BiGeF₇ (P2₁, no. 4); DFT (r2SCAN); elastic constant (C11) 54.3 GPa; elastic constant (C12) 30.0 GPa; elastic constant (C13) 32.1 GPa; elastic constant (C22) 55.2 GPa; elastic constant (C23) 19.5 GPa; elastic constant (C33) 127 GPa
half-Heusler TiIrAs, at 2 gigapascals; DFT (r2SCAN); volume 16.9 Å³/atom
InAl₅P₂As₄ (Cm, no. 8); DFT (r2SCAN); formation energy -0.60 eV/atom
potassium praseodymium chloride (K₂PrCl₅) (Pnma, no. 62); r2SCAN+rVV10; rms displacement along one axis at 0 K (K) 0.066 Å; rms displacement along one axis at 0 K (Pr) 0.039 Å; rms displacement along one axis at 0 K (Cl) 0.062 Å